First-principles data

formula; symmetry; theory; remark; result
WCrB; Immm; PET-OMat-S (machine-learned potential); -; "cell volume 131.7 Å³; number of atoms in the cell 12"
SnSi4; C2/m; DFT (LDA); -; "cell volume V 445.9 Å³; number of formula units Z 4"
BaSrTiO4; Cmcm; DFT-r2SCAN; -; "volume of the unit cell 486.6 Å³; number of formula units Z 4"
cubic Ni₂GeO₄; Fd3̄m; r2SCAN+U; -; volume of the unit cell (Z = 8) 559.4 Å³
Ti3In2; R-3m; PET-OMat-S (machine-learned potential); -; "volume of the conventional unit cell (hexagonal axes) 286.9 Å³; number of formula units Z 3; volume per atom 19.13 Å³"
monoclinic Hf₂(PO₄)₂(SO₄); Pc; r2SCAN+rVV10; -; unit cell volume (Z = 4) 962.2 Å³
orthorhombic V₂Tc; Cmmm; DFT-r2SCAN; -; "cell volume V 161.0 Å³; number of formula units Z 4"
tetragonal CsRbCr₂Cl₆; P4/mmm; r2SCAN+rVV10; -; "cell volume V 245.6 Å³; number of atoms in the cell 10"
bixbyite In₂O₃; Ia3̄; SevenNet-0 (machine-learned potential); -; "cell volume V 1092 Å³; number of atoms in the cell 80; volume per atom 13.65 Å³"
pyrite-type MgTe₂; -; DFT-r2SCAN; -; "cell volume 355.6 Å³; number of atoms in the cell 12"
monoclinic Sc₂Al₃BN₆; Cm; SevenNet-0 (machine-learned potential); -; "cell volume 259.0 Å³; number of formula units Z 2"
tetragonal Y₂ScAl; P4/mmm; DFT-r2SCAN; -; "unit cell volume (4 atoms) 103.1 Å³; volume per atom 25.77 Å³"
In4PSb3; Pmm2; PET-OMAD-S (machine-learned potential); -; "cell volume 256.1 Å³; number of formula units Z 1; volume per atom 32.01 Å³"
orthorhombic Pb₄SSeTe₂; Pmmm; PET-OMAD-S (machine-learned potential); -; "unit-cell volume 244.1 Å³; number of formula units Z 1"
TaMo2CN2; Amm2; DFT-r2SCAN; -; "unit cell volume (12 atoms) 125.2 Å³; volume per atom 10.44 Å³"
monoclinic ZrVC₂; C2/m; PET-OMat-S (machine-learned potential); -; conventional cell volume (16 atoms) 176.2 Å³
BaZnO2; P3121; DFT-HSE06; -; "volume of the unit cell 201.9 Å³; number of atoms in the cell 12; volume per atom 16.83 Å³"
triclinic Ba₄Sr₄Y₄Al₃SiO₁₇N₂F; P1; DFT-r2SCAN; -; "unit cell volume 1014 Å³; number of atoms in the cell 72"
orthorhombic HgInSbTe; Pmm2; r2SCAN+rVV10; -; "unit cell volume 140.1 Å³; number of atoms in the cell 4; volume per atom 35.03 Å³"
orthorhombic In₂B₃As₂Sb₃; Imm2; AM05; -; unit cell volume (20 atoms) 433.8 Å³
monoclinic Ta₂Se₅; C2/c; DFT-HSE06; -; "cell volume 694.2 Å³; number of atoms in the cell 28"
trigonal CsGeO₆Cl; P312; DFT-PBEsol; -; "unit cell volume (Z = 1) 131.8 Å³; volume per atom 14.65 Å³"
Cr2Mn4GeSiC2; Amm2; DFT-r2SCAN; -; "unit cell volume 233.2 Å³; number of formula units Z 2"
tetragonal Cs₂AgCuBr₅Cl; I4mm; DFT-PBEsol; -; "unit cell volume 592.8 Å³; number of atoms in the cell 20; volume per atom 29.64 Å³"
CuNi2Si; P4/mmm; DFT-r2SCAN; -; "unit cell volume (Z = 1) 42.98 Å³; volume per atom 10.74 Å³"
monoclinic LiSe₈; C2; DFT-PBEsol; -; "unit cell volume 464.7 Å³; number of atoms in the cell 18"
cubic Ti₃Cu; Fm3̄m; DFT-r2SCAN; doubtful: the cells may be in different spin or electronic states, so their differences needn't come from the stated change; unit-cell volume (Z = 4) 257.7 Å³
trigonal InGaSbAs; P3m1; SevenNet-l3i5 (machine-learned potential); -; "cell volume 120.6 Å³; number of formula units Z 1; volume per atom 30.15 Å³"
CdHfSi2O7; C2; DFT-PBEsol; -; "volume of the unit cell 270.6 Å³; number of atoms in the cell 22"
orthorhombic MoTi₂C; Cmcm; SG4; -; "unit-cell volume 204.8 Å³; number of atoms in the cell 16; volume per atom 12.80 Å³"
orthorhombic ZnMnSe₂; Pmn2₁; r2SCAN+rVV10; -; "cell volume (8 atoms) 188.2 Å³; volume per atom 23.53 Å³"
SrSnO3; Imma; DFT-PBEsol; -; "unit cell volume 265.9 Å³; number of atoms in the cell 20"